First-principles data

## Sr3Al2O6 in I4/mmm
HSE06 results
computed smallest direct gap: 3.837 eV
measured: Sr3Al2O6 (Pa-3): band gap = 6.3 eV

## Cu1 Ir2 Sn1 in Fm3̄m, No. 225
MS0 results
atomic volume: 14.5 Å^3/atom